Task: estimate the r2SCAN result for Ce1 Co1 H1 P1 in P4/nmm, no. 129.
Answer: maximum ρλ over the transport axes 33.0 ×10⁻¹⁶ Ω m² and spin polarization of the current 95 %